First-principles data

* LiHg2AlSe4 (space group I-4): PBEsol (remark: without LO-TO splitting) ω_max(Γ) 369 1/cm